When BaMg4Pb2Si (P4/mmm) is calculated with r²SCAN+SOC, the conventional cell volume is 216.1 Å³ and the number of atoms in the cell is 8.
We ran MACE-MPA-0 (machine-learned potential) on In3Al2As2Sb3 (Imm2) and found that its cell volume is 613.3 Å³ and its number of atoms in the cell is 20.
We ran PBEsol on Fe2RuGa (Fm-3m) and found that its unit cell volume (Z = 4) is 197.9 Å³.
When YGaB2O6 (R-3) is calculated with PBEsol, the unit-cell volume (hexagonal axes, Z = 3) is 302.9 Å³.
We ran PET-OMat-S+D3(BJ) (machine-learned potential) on BeZn3S2Se2 (Cmm2) and found that its cell volume is 311.4 Å³ and its number of atoms in the cell is 16.
We ran r2SCAN on BeGe2Si3As2 (P-4m2) and found that its unit cell volume is 161.0 Å³ and its number of atoms in the cell is 8.
We ran r²SCAN+rVV10 on MgSn2Sb2 (P6_3/mmc) and found that its unit cell volume is 283.7 Å³ and its number of formula units Z is 2.
When Mg6IrAg5 (Immm) is calculated with r2SCAN, the unit-cell volume is 417.4 Å³, the number of formula units Z is 2 and the volume per atom is 17.39 Å³.
We ran r2SCAN on Ti6C3O2 (C2/m) and found that its conventional cell volume is 238.1 Å³, its number of formula units Z is 2 and its volume per atom is 10.82 Å³.
When Y4ZrSi (Cmcm) is calculated with r2SCAN, the unit-cell volume (Z = 4) is 683.8 Å³.
When Tl2(BF4)F (I-42m) is calculated with r2SCAN, the volume of the unit cell (Z = 4) is 589.1 Å³ and the volume per atom is 18.41 Å³.
When In3GaV4O16 (C2) is calculated with r2SCAN, the volume of the unit cell (48 atoms) is 513.5 Å³ and the volume per atom is 10.70 Å³.
We ran r2SCAN on AuTeI (P2_1/c) and found that its unit cell volume (12 atoms) is 422.6 Å³.
When Ba4Pt7Si2 (R-3m) is calculated with r2SCAN, the cell volume (hexagonal axes) is 885.7 Å³ and the number of atoms in the cell is 39.
When L12 FePt3 (Pm-3m) is calculated with PBEsol (remark: not the ground state), the unit-cell volume (Z = 1) is 57.44 Å³.
We ran WC on BaAg2S2 (P-3m1) and found that its unit cell volume is 116.1 Å³, its number of atoms in the cell is 5 and its volume per atom is 23.22 Å³.